According to r2SCAN+rVV10, monoclinic C<sub>3</sub>H<sub>12</sub>Li<sub>2</sub>N<sub>6</sub>O<sub>7</sub>S (space group C2/c) has an electron density of states mass of 1.9 m_e, an effective density of conduction states at 300 K of 6.6e+19 per cm³, a distance to the next conduction band of 0.08 eV, a hole mass of 7.1 m_e, a hole density of states mass of 11 m_e and an effective density of valence states at 300 K of 9.2e+20 per cm³.

At the r²SCAN level, the orthorhombic Zr<sub>3</sub>GaO(001) surface (space group Cmcm) (ZrGa termination above Zr) shows a work function of 3.9 eV.

At the r²SCAN level, orthorhombic Dy<sub>3</sub>NSe<sub>3</sub> (space group Pnma) shows an electron density of states mass of 0.67 m_e, an effective density of conduction states at 300 K of 1.4e+19 per cm³, a distance to the next conduction band of 0.19 eV, a hole mass of 0.94 m_e, a hole density of states mass of 2.2 m_e and an effective density of valence states at 300 K of 8.4e+19 per cm³.

According to r2SCAN+U+rVV10, monoclinic LiV<sub>2</sub>I<sub>6</sub> (space group C2) has a magnetisation of 0.20 T.

At the r²SCAN level, hexagonal Ti<sub>2</sub>GaN (space group P6<sub>3</sub>/mmc) shows a unscreened plasma energy of free electrons of 3.77 eV, a least unscreened plasma energy over polarisations of 3.60 eV, a lowest plasmon of 15.84 eV, a sunlight absorbed by an opaque piece of 45 %, a daylight through a 10 nm film of 19 % and a width of hyperbolic range of 0.00 eV.

According to HSEsol, tetragonal Ca<sub>2</sub>CdIn (space group P4/mmm) has a density of states within about 0.2 eV of the Fermi level of 0.436 states/eV per atom and a mean Fermi velocity of 6.368 10⁵ m/s.

According to r²SCAN, ScHfAs2 (space group R-3m) has a bulk modulus of 111 GPa.

According to rev-vdW-DF2, tetragonal Rb<sub>2</sub>CdF<sub>2</sub>I<sub>2</sub> (space group I4/mmm) ((001) plane strained biaxially by -1.5%, remaining dimensions unchanged) has an energy relative to the unstrained cell of 2.853 meV/atom and a mean in-plane stress, positive in tension of -1.110 GPa.

At the GAM level, D022 WNi<sub>3</sub> shows a bulk modulus of 230 GPa.

At the r²SCAN level, a zirconium substitutional on silicon paired with a sulfur substitutional on oxygen (Zr<sub>Si</sub>–S<sub>O</sub>) in α-quartz SiO<sub>2</sub> shows a binding energy (positive if they attract) (S_O(+1) + Zr_Si(0) → S_O–Zr_Si(+1)) of 0.81 eV, a binding energy (positive if they attract) (S_O(0) + Zr_Si(0) → S_O–Zr_Si(0)) of 0.18 eV and a binding energy (positive if they attract) (S_O(0) + Zr_Si(-1) → S_O–Zr_Si(-1)) of 0.57 eV.

According to r²SCAN, tetragonal NbAuZn (space group I4mm) has a field gradient Vzz (Nb) of 6.01 ×10²¹ V/m², a field gradient's asymmetry (Nb) of 0.00, a quadrupole coupling size (Nb) of 46.5 MHz, a highest NQR line (Nb) of 7.75 MHz, a field gradient Vzz (Zn) of -0.94 ×10²¹ V/m² and a field gradient's asymmetry (Zn) of 0.00.

According to MACE-MPA-0 (machine-learned potential), Hf3TiIn (space group Imm2) has a lowest optical phonon at the zone centre (negative if imaginary) of 52.85 cm⁻¹.

At the r2SCAN+rVV10 level, TiAlN<sub>2</sub>(001) [rock salt (100)]/rhombohedral GeTe(11-20) (remark: this method failed a lab check: work of separation) shows a work of separation of 1.34 J/m².

According to r²SCAN, BaSc2Sn2O (space group P4/mmm) has a states at the Fermi level per eV per atom of its element (Ba 5d) of 0.13, a states at the Fermi level per eV per atom of its element (Sc 3d) of 0.43, a states at the Fermi level per eV per atom of its element (Sn 5s) of 0.024, a states at the Fermi level per eV per atom of its element (Sn 5p) of 0.35 and a states at the Fermi level per eV per atom of its element (O 2p) of 0.034.

At the r²SCAN level, orthorhombic BaCuF<sub>5</sub> (space group Imma) shows a mean Bader charge (Ba) of 1.77 e, a mean Bader charge (Cu) of 1.77 e and a mean Bader charge (F) of -0.71 e.

According to r2SCAN+rVV10, amorphous Nb-Ba-Te-O (cation ratio Nb:Ba:Te = 32:9:59) (remark: a learned potential made the glass) has a harmonic heat capacity (500 K) of 0.457 J/(g K) and a harmonic heat capacity (600 K) of 0.472 J/(g K).

According to r²SCAN, the orthorhombic Ca<sub>2</sub>PtO<sub>4</sub>(110) surface (space group Pbam) has a surface energy of 1.2 J/m2.

At the r2SCAN+U level, Ba2Fe6O11 (space group Pnnm) shows a gap slope with pressure of -7.1 meV/GPa, a calculated gap slope with log volume of 0.70 eV, a calculated least direct gap slope with log volume of 0.84 eV, a log moment slope with log volume of 0.09 and a hydrostatic bulk modulus of 97.7 GPa.

According to HSE06, rhombohedral VMoF<sub>6</sub> (space group R-3) has a largest spin moment on one atom of 2.002 μB.

At the HSE06 level, orthorhombic Ni<sub>5</sub>Si (space group Cmmm) shows a calculated band gap of 0.0 eV.

According to r²SCAN, MgIn2Ga2 (space group P4/mbm) has a mean Bader charge (Mg) of 1.46 e, a mean Bader charge (In) of -0.03 e and a mean Bader charge (Ga) of -0.70 e.

According to r²SCAN, monoclinic Rb<sub>2</sub>Li<sub>2</sub>HfS<sub>4</sub> (space group C2/m) has an energy of formation of -1.7 eV/atom.

According to r2SCAN+U+rVV10, BaCrSn2Cl8 (space group P-1) has a volume of 29 Å³/atom.

According to r2SCAN+rVV10, orthorhombic CsAg<sub>4</sub>Cl<sub>7</sub> (space group Immm) has an energy of formation of -1.0 eV/atom.